Within r²SCAN, HfRh2Si in No. 63 is found to have a bare plasma frequency ωpl of 3.80 eV, an RMS Fermi velocity of 4.02 ×10⁵ m/s, a ρ·λ of 15.0 ×10⁻¹⁶ Ω m², a lowest plasma frequency ωp of 3.06 eV, a Drude plasma energy (maximum over directions) of 4.85 eV and a ρλ along the most favorable axis of 9.94 ×10⁻¹⁶ Ω m².
Within r²SCAN, MnBaPoO6 in No. 149 is found to have a net magnetic moment μ of 0.00 μ_B/atom.
Within r2SCAN+rVV10, the Sr2In2O5(100) [Ima2]/BaSnO3(100) [Pm-3m] interface is found to have a minimum interfacial distance of 1.93 Å.
Within HSE, CaZr4N6 in Cmcm is found to have a calculated energy gap of 1.52 eV.
Within r²SCAN, Cu4Dy4Rb2S9 in No. 12 is found to have a V/N of 21.6 Å³ per atom.
V2Sn2CGe3 in No. 25 (on the lattice of Sn2Si2CGe3) was studied in GGA-PBEsol, where its near-Fermi-level density of states (DOS, window half-width ≈ 0.2 eV) equals 0.783 states/eV per atom, its near-EF spin polarization equals 23.91 % and its largest local spin magnetic moment μ_spin equals 0.799 μB.
Within r²SCAN, MnLi17N6 in No. 25 (remark: the magnetic order is undecided) is found to have a maximum on-site magnetic moment of 3.54 μB, a saturation magnetisation μ_0M_s of 0.18 T, an unsigned degree of spin polarisation at EF of 63 % and an energy of the lowest non-ferromagnetic order relative to the ferromagnetic state of 1 meV per magnetic atom.
Pt3CuO8 in No. 166 was studied in r2SCAN+rVV10, where its bulk modulus K equals 85 GPa.